Calculated properties

Formula; Symmetry; Case; Functional; Result
ordered Zr0.8Ti0.2N; I4/m; -; r²SCAN, harmonic; "upper edge divided by lower edge of the lowest-frequency gap in the r2SCAN phonon spectrum (set to 1 without a gap) 1.53; vibrational zero-point energy at the r²SCAN level 62.3 meV atom⁻¹; r2SCAN vibrational entropy at 298 K 38.4 J/(mol K)"
monoclinic Sr2ZnWO6; -; -; r²SCAN, harmonic; "upper edge divided by lower edge of the lowest-frequency gap in the r2SCAN phonon spectrum (set to 1 without a gap) 1.09; vibrational zero-point energy at the r²SCAN level 57.6 meV atom⁻¹; r2SCAN vibrational entropy at 298 K 237 J/(mol K)"
SnOF2; C2/c; element: Sn; r²SCAN, harmonic; "upper edge divided by lower edge of the lowest-frequency gap in the r2SCAN phonon spectrum (set to 1 without a gap) 1.44; vibrational zero-point energy at the r²SCAN level 58.8 meV atom⁻¹; r2SCAN vibrational entropy at 298 K 90.0 J/(mol K); average vibrational frequency of Sn (r2SCAN) 212 cm⁻¹; mean force constant of Sn (r2SCAN) 478 N/m; single-axis r.m.s. atomic displacement √⟨u²⟩ of Sn at T = 0 K (r2SCAN meta-GGA) 0.0325 Å"
CaZnAlSbO6; P4_2/n; -; r²SCAN, harmonic; "upper edge divided by lower edge of the lowest-frequency gap in the r2SCAN phonon spectrum (set to 1 without a gap) 1; vibrational zero-point energy at the r²SCAN level 71.4 meV atom⁻¹; r2SCAN vibrational entropy at 298 K 168 J/(mol K); volumetric lattice heat capacity C_V/V at 298 K from r2SCAN harmonic phonons 2.95 MJ/(m³·K)"